Computed values

| compound | space group | case | functional | result |
|---|---|---|---|---|
| Na2U3Po6 | No. 12 | - | r2SCAN+rVV10 | energy above hull 23 meV/atom; cohesive energy 3.99 eV/atom; states at Fermi level 0.48 per eV per atom; unenhanced Sommerfeld coefficient 12.4 mJ/(mol K²); density 8.29 g/cm³; formation energy with spin-orbit coupling -0.707 eV/atom |
| SnHfMoS6 | P3m1 | at 2 GPa | PBEsol+DMFT | electronic heat capacity coefficient γ 7.992 mJ/(mol K²) |
| ordered Ta0.5Nb0.5W | No. 225 | - | DFT-r2SCAN | lowest optical phonon at the zone centre (negative if imaginary) 153.4 cm⁻¹; mean linear thermal expansion coefficient at 300 K 5.432 10⁻⁶/K; mean Grüneisen parameter at 300 K 1.718; heat capacity at constant pressure at 300 K 48.64 J/(mol K); entropy at 298.15 K 66.96 J/(mol K) |
| Pt8Al2Sb | No. 12 | - | DFT-r2SCAN | energy above hull 98 meV/atom; cohesive energy 5.55 eV/atom; states at Fermi level 0.46 per eV per atom; unenhanced Sommerfeld coefficient 11.9 mJ/(mol K²); density 16.67 g/cm³; formation energy with spin-orbit coupling -0.491 eV/atom |
| SnPtGe | No. 216 | - | DFT-r2SCAN | lowest optical phonon at the zone centre (negative if imaginary) 135.3 cm⁻¹; mean linear thermal expansion coefficient at 300 K 11.83 10⁻⁶/K; mean Grüneisen parameter at 300 K 2.096; heat capacity at constant pressure at 300 K 74.85 J/(mol K); entropy at 298.15 K 124.98 J/(mol K) |
| TaVMo2 | No. 12 | - | PBEsol+DMFT | electronic heat capacity coefficient γ 9.148 mJ/(mol K²) |
| ScCuSn2 | No. 63 | - | DFT-r2SCAN | energy above hull 295 meV/atom; cohesive energy 3.77 eV/atom; states at Fermi level 0.37 per eV per atom; unenhanced Sommerfeld coefficient 3.52 mJ/(mol K²); density 6.69 g/cm³; formation energy with spin-orbit coupling -0.160 eV/atom |
| Y2Ag5 | No. 72 | - | DFT-r2SCAN | energy above hull 50 meV/atom; cohesive energy 3.46 eV/atom; states at Fermi level 0.65 per eV per atom; unenhanced Sommerfeld coefficient 10.78 mJ/(mol K²); density 8.06 g/cm³ |
| VCoAs | F-43m | - | DFT-r2SCAN | energy above hull 69 meV/atom; cohesive energy 4.46 eV/atom; states at Fermi level 0.80 per eV per atom; unenhanced Sommerfeld coefficient 5.64 mJ/(mol K²); density 7.35 g/cm³ |
| NiPdAl | No. 129 | - | DFT-r2SCAN | energy above hull 92 meV/atom; cohesive energy 4.69 eV/atom; states at Fermi level 0.46 per eV per atom; unenhanced Sommerfeld coefficient 3.24 mJ/(mol K²); density 8.07 g/cm³ |
| BaCu2Si | No. 160 | - | DFT-r2SCAN | energy above hull 39 meV/atom; cohesive energy 3.88 eV/atom; states at Fermi level 0.46 per eV per atom; unenhanced Sommerfeld coefficient 4.32 mJ/(mol K²); density 5.62 g/cm³ |
| Co5PtAl6 | Cmmm | - | PBEsol+DMFT | electronic heat capacity coefficient γ 38.71 mJ/(mol K²) |